AlZn₂PdRh₂Zr₃ in Amm2, No. 38 was studied in r²SCAN, where its electric field gradient V_zz at Zn equals 2.11 ×10²¹ V/m², its Zn-site field-gradient asymmetry parameter equals 0.53, its Zn quadrupolar coupling constant C_Q (absolute value) equals 6.22 MHz, its Zn NQR frequency ν_NQR (highest line) equals 1.78 MHz, its electric field gradient V_zz at Al equals 0.72 ×10²¹ V/m² and its Al-site field-gradient asymmetry parameter equals 0.50.
Within r²SCAN, Ba6NiPt in P-31c is found to have an electric field gradient V_zz at Ba of -7.33 ×10²¹ V/m², a Ba quadrupolar coupling constant C_Q (absolute value) of 41.8 MHz, a Ba NQR frequency ν_NQR (highest line) of 21.1 MHz and a Ni-site field-gradient asymmetry parameter of 0.00.
Within r2SCAN+rVV10, La₂CaSe₄ in P2/m, No. 10 is found to have an electric field gradient V_zz at Ca of -1.24 ×10²¹ V/m², a Ca-site field-gradient asymmetry parameter of 0.18, a Ca quadrupolar coupling constant C_Q (absolute value) of 1.22 MHz and a Ca NQR frequency ν_NQR (highest line) of 0.261 MHz.
C₅H₈FNO₂ in P2₁2₁2₁, No. 19 was studied in r2SCAN+rVV10, where its electric field gradient V_zz at N equals 2.90 ×10²¹ V/m², its N-site field-gradient asymmetry parameter equals 0.91, its N quadrupolar coupling constant C_Q (absolute value) equals 1.44 MHz, its N NQR frequency ν_NQR (highest line) equals 1.40 MHz, its electric field gradient V_zz at F equals 27.2 ×10²¹ V/m² and its F-site field-gradient asymmetry parameter equals 0.02.
Within r²SCAN, La3Ni2Au4 in C2/m is found to have an electric field gradient V_zz at Ni of 5.39 ×10²¹ V/m², a Ni-site field-gradient asymmetry parameter of 0.51, a Ni quadrupolar coupling constant C_Q (absolute value) of 21.1 MHz and a Ni NQR frequency ν_NQR (highest line) of 11.0 MHz.
NpH₂Br₈ in C2/m, No. 12 was studied in r2SCAN+rVV10, where its electric field gradient V_zz at H equals 1.98 ×10²¹ V/m², its H-site field-gradient asymmetry parameter equals 0.01, its H quadrupolar coupling constant C_Q (absolute value) equals 0.137 MHz and its H NQR frequency ν_NQR (highest line) equals 0.103 MHz.
CuNi₆Nb in P6̄m2, No. 187 was studied in r²SCAN, where its electric field gradient V_zz at Nb equals -1.61 ×10²¹ V/m², its Nb-site field-gradient asymmetry parameter equals 0.00, its Nb quadrupolar coupling constant C_Q (absolute value) equals 12.4 MHz, its Nb NQR frequency ν_NQR (highest line) equals 2.07 MHz, its electric field gradient V_zz at Cu equals 1.05 ×10²¹ V/m² and its Cu-site field-gradient asymmetry parameter equals 0.00.
Fe₇Y₃Si₂ in R3̄m, No. 166 was studied in r²SCAN, where its electric field gradient V_zz at Si equals -3.44 ×10²¹ V/m² and its Si-site field-gradient asymmetry parameter equals 0.00.
Zn₃Pd₂Ti₃ in Immm, No. 71 was studied in r²SCAN, where its electric field gradient V_zz at Pd equals 1.56 ×10²¹ V/m², its Pd-site field-gradient asymmetry parameter equals 0.64, its Pd quadrupolar coupling constant C_Q (absolute value) equals 24.8 MHz and its Pd NQR frequency ν_NQR (highest line) equals 6.97 MHz.
C₂H₇N₃S in P2₁/c, No. 14 was studied in r2SCAN+rVV10, where its electric field gradient V_zz at S equals 22.6 ×10²¹ V/m², its S-site field-gradient asymmetry parameter equals 0.41, its S quadrupolar coupling constant C_Q (absolute value) equals 37.9 MHz and its S NQR frequency ν_NQR (highest line) equals 19.4 MHz.
Rh₄Ni₅Mn in C2/m, No. 12 was studied in r²SCAN, where its electric field gradient V_zz at Mn equals 1.50 ×10²¹ V/m², its Mn-site field-gradient asymmetry parameter equals 0.85, its Mn quadrupolar coupling constant C_Q (absolute value) equals 12.0 MHz and its Mn NQR frequency ν_NQR (highest line) equals 3.24 MHz.
Within r²SCAN, Ta₃NpNa₄N₈ in R3̄m, No. 166 is found to have an electric field gradient V_zz at Ta of 15.9 ×10²¹ V/m², a Ta-site field-gradient asymmetry parameter of 0.29, a Ta quadrupolar coupling constant C_Q (absolute value) of 1221 MHz and a Ta NQR frequency ν_NQR (highest line) of 259 MHz.
GdNiAl2 in Cmcm was studied in r²SCAN, where its electric field gradient V_zz at Gd equals -14.6 ×10²¹ V/m², its Gd-site field-gradient asymmetry parameter equals 0.95, its Gd quadrupolar coupling constant C_Q (absolute value) equals 450 MHz, its Gd NQR frequency ν_NQR (highest line) equals 256 MHz, its electric field gradient V_zz at Ni equals 2.42 ×10²¹ V/m² and its Ni-site field-gradient asymmetry parameter equals 0.97.
Rh₂NiF₁₂ in P1̄, No. 2 was studied in r2SCAN+U+rVV10, where its electric field gradient V_zz at Ni equals 2.13 ×10²¹ V/m², its Ni-site field-gradient asymmetry parameter equals 0.15, its Ni quadrupolar coupling constant C_Q (absolute value) equals 8.34 MHz, its Ni NQR frequency ν_NQR (highest line) equals 4.19 MHz, its electric field gradient V_zz at Rh equals 22.7 ×10²¹ V/m² and its Rh-site field-gradient asymmetry parameter equals 0.07.
CoFeZrP₂ in I4̄m2, No. 119 was studied in r²SCAN, where its electric field gradient V_zz at Zr equals -4.13 ×10²¹ V/m², its Zr-site field-gradient asymmetry parameter equals 0.00, its Zr quadrupolar coupling constant C_Q (absolute value) equals 17.6 MHz, its Zr NQR frequency ν_NQR (highest line) equals 5.27 MHz, its electric field gradient V_zz at Fe equals 1.82 ×10²¹ V/m² and its Fe-site field-gradient asymmetry parameter equals 0.00.
Within r2SCAN+U, SrCoIrO6 in P312 is found to have an electric field gradient V_zz at Sr of -4.27 ×10²¹ V/m², a Sr-site field-gradient asymmetry parameter of 0.39, a Sr quadrupolar coupling constant C_Q (absolute value) of 31.5 MHz, a Sr NQR frequency ν_NQR (highest line) of 5.18 MHz and an electric field gradient V_zz at Co of 1.82 ×10²¹ V/m².